Computed values

## CaCr4O7 (calcium chromium oxide) (space group C2/c, monoclinic)
PBE+U results
unit cell volume (48 atoms): 690.2 Å³

## Mg3N2 (space group P-3m1)
r²SCAN results
unit cell volume (Z = 1): 57.15 Å³